1. InGe₃Te in P6₃mc: HSE06 with spin-orbit coupling where it matters, averaged at 300 K, over all directions direction-averaged hole mass from HSE06 0.23 mₑ
2. ordered Ga₀.₅Al₀.₅Sb in R3m: HSE06 with spin-orbit coupling where it matters, averaged at 300 K, over all directions direction-averaged hole mass from HSE06 0.34 mₑ
3. SrS3 in P-421m: HSE06 with spin-orbit coupling where it matters, averaged at 300 K, over all directions direction-averaged hole mass from HSE06 2.40 mₑ
4. In₂CdGeN₄ in I4̄2m: HSE06 with spin-orbit coupling where it matters, averaged at 300 K, over all directions direction-averaged hole mass from HSE06 0.88 mₑ